Simulation summary

Fe3Co2Ni [P2/m] was studied in PET-OMat-S (machine-learned potential), where its unit-cell volume equals 68.68 Å³ and its number of atoms in the cell equals 6. Within PBEsol, TaRu<sub>3</sub>B [Pm-3m] is found to have a unit-cell volume of 65.27 Å³ and a number of formula units Z of 1. Mg<sub>3</sub>Au [P6<sub>3</sub>/mmc] was studied in PBEsol, where its unit-cell volume (Z = 2) equals 158.8 Å³. hcp In [P63/mmc] was studied in PBEsol, where its unit-cell volume (2 atoms) equals 51.54 Å³. Within revPBE0, LiNO2 [Imm2] is found to have a unit-cell volume (Z = 2) of 86.73 Å³. BaPd<sub>2</sub>Ga [R-3m] was studied in SevenNet-0 (machine-learned potential), where its unit-cell volume (hexagonal axes) equals 290.7 Å³ and its number of formula units Z equals 3. AlGe<sub>2</sub>As [Pmm2] was studied in r²SCAN, where its unit-cell volume equals 459.0 Å³ and its number of atoms in the cell equals 20. Ni2ZrTi [C2/m] was studied in r²SCAN, where its unit-cell volume equals 241.4 Å³ and its number of formula units Z equals 4. TaW<sub>2</sub>Ru [C2/m] was studied in MS0, where its unit-cell volume equals 124.3 Å³ and its number of atoms in the cell equals 8. Cu<sub>3</sub>AgAu<sub>4</sub> [Pmma] was studied in r²SCAN, where its unit-cell volume (16 atoms) equals 245.1 Å³. Within PET-OMAD-S+D3(BJ) (machine-learned potential), MgCd3Se3Te [P3m1] is found to have a unit-cell volume of 225.2 Å³, a number of formula units Z of 1 and a volume per atom of 28.14 Å³. Ce<sub>2</sub>Rh [R-3m] was studied in PBEsol, where its unit-cell volume (hexagonal axes) equals 203.3 Å³, its number of atoms in the cell equals 9 and its volume per atom equals 22.59 Å³.